At the DFT (r2SCAN) level, ordered Mg0.75Hg0.25Se in Cmmm, #65 shows a lowest zone-centre optic mode frequency (negative when imaginary) of -66.90 cm^-1.
According to DFT (r2SCAN), LaTaNbRu2 in I-4m2 has a density of states at the Fermi energy including spin-orbit interaction of 0.73 per eV per atom and an atomization energy per atom with SOC of 6.25 eV per atom.